First-principles data

Ag1 Au1 Mg1 Sc1 (F-43m) | DFT (r2SCAN) | ε′(633 nm): -4.7 | ε<sub>2</sub> at 633 nm: 7.6
Au1 Gd1 (Cmcm) | DFT (r2SCAN) | ε′(633 nm): -7.9 | ε<sub>2</sub> at 633 nm: 14
Au1 In1 Mg3 (Pm-3m) | DFT (r2SCAN) | ε′(633 nm): -22 | ε<sub>2</sub> at 633 nm: 14
Cr1 Rh2 (I4/mmm) | DFT (r2SCAN) | ε′(633 nm): -14 | ε<sub>2</sub> at 633 nm: 38
C1 Mg2 Sb1 Sc1 (P4/mmm) | DFT (r2SCAN) | ε′(633 nm): 13 | ε<sub>2</sub> at 633 nm: 16
Cu2InSnSe4 (I-42m) | r2SCAN+rVV10 | ε′(633 nm): 7.9 | ε<sub>2</sub> at 633 nm: 3.4
Al5 Sr2 Zn12 (R-3m) | DFT (r2SCAN) | ε′(633 nm): -20 | ε<sub>2</sub> at 633 nm: 42
ordered ZnGa<sub>1.5</sub>Al<sub>3.5</sub> (P2/m) | DFT (r2SCAN) | ε′(633 nm): -55 | ε<sub>2</sub> at 633 nm: 27
LaPt2SnSb (P4/nmm) | DFT (r2SCAN) | ε′(633 nm): 2.9 | ε<sub>2</sub> at 633 nm: 15
Cu1 Ni6 Zn5 (Immm) | DFT (r2SCAN) | ε′(633 nm): -8.3 | ε<sub>2</sub> at 633 nm: 15
AgPb2Cl6 (P42/mnm) | r2SCAN+rVV10 | ε′(633 nm): 3.2 | ε<sub>2</sub> at 633 nm: 0.87
Sc6Al2N (Fm-3m) | DFT (r2SCAN) | ε′(633 nm): -4.2 | ε<sub>2</sub> at 633 nm: 13
Ag5 Au5 Zn2 (C2/m) | DFT (r2SCAN) | ε′(633 nm): -18 | ε<sub>2</sub> at 633 nm: 3.9
As1 La1 Ni1 Pd1 Sn1 (P4/nmm) | DFT (r2SCAN) | ε′(633 nm): -3.2 | ε<sub>2</sub> at 633 nm: 15
Mg1 Ni1 Sb1 (Pnma) | DFT (r2SCAN) | ε′(633 nm): 7.8 | ε<sub>2</sub> at 633 nm: 9.9
Ag3Zn7Al2 (P2/m) | DFT (r2SCAN) | ε′(633 nm): -29 | ε<sub>2</sub> at 633 nm: 30
Ge4 Li4 Sm3 (Immm) | DFT (r2SCAN) | ε′(633 nm): 7.3 | ε<sub>2</sub> at 633 nm: 18
AgPdSe3 (C2/m) | DFT (r2SCAN) | ε′(633 nm): -2.3 | ε<sub>2</sub> at 633 nm: 14
Al1 Mg3 Y4 (R-3m) | DFT (r2SCAN) | ε′(633 nm): 0.55 | ε<sub>2</sub> at 633 nm: 18
Pd5 Pt5 Sr2 (Pmmm) | DFT (r2SCAN) | ε′(633 nm): -9.8 | ε<sub>2</sub> at 633 nm: 21
Ti3 W1 (Cmcm) | DFT (r2SCAN) | ε′(633 nm): -2.3 | ε<sub>2</sub> at 633 nm: 15
Au1 Hf1 Pd1 (P4/nmm) | DFT (r2SCAN) | ε′(633 nm): 12 | ε<sub>2</sub> at 633 nm: 11
Al4 Sr1 Zn6 (P-6m2) | DFT (r2SCAN) | ε′(633 nm): -27 | ε<sub>2</sub> at 633 nm: 33
Zr6RuSi2 (P-62m) | DFT (r2SCAN) | ε′(633 nm): -1.3 | ε<sub>2</sub> at 633 nm: 18